With r2SCAN+rVV10, we obtain for ordered InSe<sub>0.5</sub>S<sub>0.5</sub> (No. 156) a formation energy of -0.52 eV per atom.

Calculations on YZn<sub>2</sub>Sn<sub>2</sub> (No. 63) with r²SCAN yield a formation energy of -0.37 eV per atom.

With r2SCAN+rVV10, we obtain for K<sub>2</sub>YUS<sub>4</sub> (No. 10) a formation energy of -1.98 eV per atom.

Calculations on Cu2Ge3O8 (C2/m) with r2SCAN+U yield a formation energy of -1.52 eV per atom.

Calculations on Sc2IrPd3Ge4 (P-4m2) with r²SCAN yield a formation energy of -0.64 eV per atom.

Calculations on K<sub>2</sub>PbTe<sub>3</sub>O<sub>12</sub> (No. 166) with r²SCAN yield a formation energy of -1.27 eV per atom.

With r2SCANh, we obtain for NaYVWO<sub>6</sub> (No. 4) a formation energy of -2.84 eV per atom.

Calculations on Sn<sub>2</sub>As<sub>2</sub>Se (No. 166) with r2SCAN+D3(BJ) yield a formation energy of 0.10 eV per atom.

Calculations on TbHo2TmN4 (P2/m) with r²SCAN yield a formation energy of -2.03 eV per atom.

Calculations on La<sub>2</sub>BiInN<sub>2</sub> (No. 186) with HSE06 yield a formation energy of -0.83 eV per atom.

With r2SCAN+U, we obtain for Ga<sub>4</sub>V<sub>2</sub>O<sub>9</sub> (No. 165) a formation energy of -2.26 eV per atom.

Calculations on SrPdCuZn (No. 160) with r²SCAN yield a formation energy of -0.41 eV per atom.

Calculations on LiAuC<sub>2</sub> (No. 187) with PET-OMat-S (machine-learned potential) yield a formation energy of 0.15 eV per atom.

Calculations on AgBS<sub>2</sub> (No. 12) with TM (remark: doubtful: it includes the strain energy of another functional's geometry) yield a formation energy of -0.17 eV per atom.

With PBEsol, we obtain for PbHg<sub>2</sub>ZnTe<sub>4</sub> (No. 156) a formation energy of -0.16 eV per atom.

Calculations on NaCu<sub>3</sub>ZrSe<sub>2</sub>S<sub>2</sub> (No. 35) with r²SCAN yield a formation energy of -0.87 eV per atom.

With r²SCAN, we obtain for Mg4GeSi (R-3m) a formation energy of -0.28 eV per atom.

With PBEsol+D3(BJ), we obtain for Sr2CuO4 (I4/mmm) a formation energy of -1.99 eV per atom.

With r²SCAN, we obtain for Mg<sub>2</sub>RuFeO<sub>6</sub> (No. 146) (R3 atomic arrangement with 77% mixed pairs) (remark: doubtful) a formation energy of -2.03 eV per atom.

With SOGGA, we obtain for Nb3B2 (P4/mbm) a formation energy of -0.74 eV per atom.

Calculations on Cs<sub>3</sub>KNp<sub>2</sub>Te<sub>6</sub> (No. 12) with r2SCAN+rVV10 yield a formation energy of -1.28 eV per atom.

With PBEsol, we obtain for SrAs<sub>2</sub>Se<sub>2</sub>S<sub>2</sub> (No. 1) a formation energy of -0.65 eV per atom.

With HSE06, we obtain for Re<sub>2</sub>C (No. 194) a formation energy of -0.13 eV per atom.

Calculations on InSbSe3 (Pnma) with r2SCAN+rVV10 yield a formation energy of -0.49 eV per atom.

Calculations on C17H17BrN2 (P-1) with r2SCAN+rVV10 yield a formation energy of -0.01 eV per atom.

Calculations on tantalum trisulphide (TaS<sub>3</sub>) (No. 12) with r2SCAN+rVV10 yield a formation energy of -0.96 eV per atom.

Calculations on Co<sub>2</sub>Al<sub>3</sub> (No. 139) with LDA yield a formation energy of -0.55 eV per atom.

Calculations on CsXeF7 (P213) with r²SCAN yield a formation energy of -1.31 eV per atom.

With r²SCAN, we obtain for RbPt<sub>3</sub>AlO<sub>8</sub> (No. 8) a formation energy of -1.33 eV per atom.

Calculations on Ga4HfSe6 (R-3m) with r2SCAN+D4 yield a formation energy of -0.92 eV per atom.

With r2SCAN+U, we obtain for PbInNpBr6 (P-31c) a formation energy of -1.37 eV per atom.

With MS-B86bl, we obtain for Sc<sub>3</sub>Pt<sub>2</sub> (No. 164) a formation energy of -1.08 eV per atom.